Calculated properties

At the DFT (r2SCAN) level, a vacancy of O next to a vacancy of Y in cubic Y2O3 (Ia-3) (remark: the host may rearrange around v_O–v_Y(+2)) shows a metastable charge-state transition level (2+/1+) referenced to the VBM of 0.79 eV.

According to hybrid DFT (HSE06), Ga on Zr's site next to Y on Zr's site in monoclinic ZrO2 (P21/c) has a metastable charge-state transition level (1-/2-) referenced to the VBM of 1.13 eV and a metastable charge-state transition level (1-/2-) under the CBM of 4.08 eV.

At the DFT (r2SCAN) level, a pair made of a F atom occupying an O lattice site and a F atom occupying an O lattice site in sinoite (disilicon dinitride oxide) shows a metastable charge-state transition level (2+/1+) referenced to the VBM of 3.25 eV, a metastable charge-state transition level (1+/0) referenced to the VBM of 1.92 eV, a metastable charge-state transition level (0/1-) referenced to the VBM of 4.19 eV and a metastable charge-state transition level (1-/2-) referenced to the VBM of 3.32 eV.

According to DFT (r2SCAN), a pair made of an O vacancy and an In atom occupying a Zn lattice site in zincite (zinc monoxide) has a metastable charge-state transition level (3+/2+) referenced to the VBM of -0.09 eV and a metastable charge-state transition level (2+/1+) referenced to the VBM of -0.28 eV.

At the hybrid DFT (HSE06) level, a pair made of a F atom occupying an O lattice site and an Al atom occupying a Si lattice site in zircon-type hafnium(IV) silicate (remark: Al_Si–F_O(-2) has rearranged away from the named sites; the host may rearrange around Al_Si–F_O(-2)) shows a metastable charge-state transition level (1-/2-) referenced to the VBM of 5.80 eV and a metastable charge-state transition level (1-/2-) under the CBM of 1.44 eV.

According to hybrid DFT (HSE06), Sr on La's site next to Sr on La's site in hexagonal La2O3 (P-3m1) (remark: the host may rearrange around Sr_La–Sr_La(0)) has a metastable charge-state transition level (0/1-) referenced to the VBM of 1.70 eV and a metastable charge-state transition level (0/1-) under the CBM of 3.61 eV.

According to DFT (r2SCAN), a pair made of a La atom occupying a Hf lattice site and an Al atom occupying a Hf lattice site in monoclinic hafnium(IV) oxide (P2₁/c) has a metastable charge-state transition level (1-/2-) referenced to the VBM of 0.93 eV.

According to hybrid DFT (HSE06), a pair made of a N atom occupying an O lattice site and a F atom occupying an O lattice site in zircon-type ZrSiO₄ (remark: the host may rearrange around F_O–N_O(-2)) has a metastable charge-state transition level (1-/2-) referenced to the VBM of 5.57 eV and a metastable charge-state transition level (1-/2-) under the CBM of 0.89 eV.

According to hybrid DFT (HSE06), a pair made of a Li atom occupying a Be lattice site and a B atom occupying a Be lattice site in wurtzite beryllium monoxide has a metastable charge-state transition level (0/1-) referenced to the VBM of 8.59 eV, a metastable charge-state transition level (0/1-) under the CBM of 0.99 eV, a metastable charge-state transition level (1-/2-) referenced to the VBM of 7.28 eV, a metastable charge-state transition level (1-/2-) under the CBM of 2.29 eV, a metastable charge-state transition level (2-/3-) referenced to the VBM of 9.40 eV and a metastable charge-state transition level (2-/3-) under the CBM of 0.17 eV.

According to hybrid DFT (HSE06), a pair made of a N atom occupying an O lattice site and a F atom occupying an O lattice site in indium gallium zinc oxide (InGaZnO₄) (P2/m) (chemically ordered alloy) has a metastable charge-state transition level (3+/2+) referenced to the VBM of 0.75 eV, a metastable charge-state transition level (3+/2+) under the CBM of 2.23 eV, a metastable charge-state transition level (2+/1+) referenced to the VBM of 0.23 eV and a metastable charge-state transition level (2+/1+) under the CBM of 2.75 eV.